First-principles data

Compound	Space group	Case	Theory	Remark	Result
Ti2HfMg3N6	C2/m, monoclinic	-	HSEsol	-	calculated minimum vertical band gap 2.382 eV; directional harmonic mean hole mass ⟨1/m_h*⟩⁻¹ 0.421 m0
Sr3WO6	P21/c	(001) surface, ending in O over 2 Sr, from the bulk band edges	r2SCAN	-	surface electron affinity χ 1.22 eV
delafossite silver indium oxide	-	shear strain of +2.4% between the [11-20] and [0001] directions	PBEsol	doubtful: the gap is so narrow that the bands may be inverted	directional harmonic mean hole mass ⟨1/m_h*⟩⁻¹ 1.129 m0
PdNiCa2	Fm-3m, cubic	-	PBEsol	-	elastic modulus C44 29.84 GPa; ν (Hill average) 0.343; polycrystalline P-wave velocity 4.137 km s⁻¹; v_t (polycrystal) 2.021 km s⁻¹; θ_D from elastic constants 249.1 K
Sr3Nb2O8	R-3m	-	HSE06@PBE	-	calculated energy band gap 5.83 eV
MoCl6	P-31m, trigonal	P = 0.5 GPa	r²SCAN+D3(BJ)	-	lowest zone-center optical phonon frequency (negative if imaginary) 74.99 cm^-1
Gd3Sb5O12	I-43m	-	HSE06	-	calculated energy band gap 4.24 eV
Au4Sc	I4/m, tetragonal	-	PBEsol	-	lowest zone-center optical phonon frequency (negative if imaginary) 78.06 cm^-1
V2O5	C2/m	O vacancy, site 4i at 0.15 0 0.48	r²SCAN+rVV10 with HSE06 band edges	further charges may be stable	(+2/+1) charge transition level above the VBM 2.52 eV; (+2/+1) charge transition level below the CBM 0.61 eV
PuSrNaCl6	P-31c, trigonal	-	HSE06	-	calculated smallest direct band-gap energy E_g,dir 3.70 eV
FeV11	Immm, orthorhombic	-	r2SCAN	-	occupation n_3d per V atom 4.0; E_F-referenced center of mass of the occupied V 3d partial DOS -1.47 eV; occupation n_3d per Fe atom 6.8; E_F-referenced center of mass of the occupied Fe 3d partial DOS -2.26 eV
ZrNi2Sb (10-10) surface	P6_3/mmc, hexagonal	terminated by 2 Sb, with Ni2Zr beneath and, on the other side, Ni2Zr-terminated, with Ni2Zr beneath	r2SCAN	-	mean surface energy γ 1.83 J m-2; azimuthally averaged mean surface stress (tensile > 0) 2.6 N/m
Cu2B2Se3S	C2, monoclinic	-	r2SCAN	-	calculated density 5.37 g/cm³; energy above the lowest-energy combination of other phases 43 meV/atom; cohesive energy per atom 4.08 eV per atom
Sr2CuB2O6	C2/m, monoclinic	-	r²SCAN shifted to the HSE06 gap	-	static index of refraction (electronic only) 1.77; ε_∞ 3.13; 589 nm refractive index 1.80; Δn (long-wavelength limit) 0.173; birefringence value (Δn) at λ = 589 nm 0.224; ν_d 27
Au (100) (Fm-3m)/CuGaO2 (01-12) (R-3m) interface	-	-	r²SCAN+rVV10 with HSE06 band edges	this method failed a lab check: a barrier's change between two metals on one substrate	n-type SBH 1.14 eV; p-type SBH 1.30 eV
CsAuCl3 (112) (I4/mmm) on a ZnS (110) (F-43m) substrate	-	-	r²SCAN+rVV10 with HSE06 band edges	-	valence-band edge of CsAuCl3 above that of ZnS -0.338 eV; conduction-band edge of CsAuCl3 above that of ZnS -2.90 eV
Pt3Ge2 (100) (Pnma)/BaGeF6 (10-10) (R-3m) interface	-	-	r²SCAN+rVV10 with HSE06 band edges	this method failed a lab check: a barrier's change between two metals on one substrate	n-type SBH 2.55 eV; p-type SBH 6.00 eV
Ni3CuC	Pm-3m	-	r2SCAN	-	mean Ni Bader volume 10.4 Å^3; mean Cu Bader volume 12.2 Å^3; mean C Bader volume 7.7 Å^3
MgSe2 (100) (Pa-3) on a RbCaF3 (100) (Pm-3m) substrate	-	-	r²SCAN+rVV10 with HSE06 band edges	-	valence-band edge of MgSe2 above that of RbCaF3 4.40 eV; conduction-band edge of MgSe2 above that of RbCaF3 -1.65 eV
PuTl2RbCl6	P2_1/c, monoclinic	-	r²SCAN+U	-	formation energy per atom -1.92 eV per atom
GaK5I6	C2/m, monoclinic	-	r²SCAN+rVV10	-	occupation n_3p per K atom 6.0; occupied K 3p band centre relative to the VBM -12.94 eV; occupation n_4s per Ga atom 2.0; occupied Ga 4s band centre relative to the VBM -3.07 eV; occupation n_4p per Ga atom 1.0; occupation n_5p per I atom 5.6
TiPtCu2Zn	P21/m	-	r2SCAN	-	CIE 1976 lightness 78; a* (CIELAB colour) 2; CIE b* 3; chroma in the CIE L*a*b* colour space 4
Nb3N	R-3c, rhombohedral	-	PBEsol	-	average volume per atom 14.6 Å3/atom
Sn2La5Si	Pbam, orthorhombic	-	r2SCAN	-	elastic constant C44 34.3 GPa; elastic constant C55 34.1 GPa; elastic constant C66 23.3 GPa